formula; space group; method; result
SrLaC4; C2/m, #12; r²SCAN; "fraction of daylight transmitted by a 10-nm-thick film 95 %; energy width ΔE of the hyperbolic window 0.11 eV; mean imaginary part of the interband dielectric function from 800 to 2500 nm 6.3"
Pd2NiAu; P4/mmm, #123; HSE12; theoretical band gap Eg 0.0 eV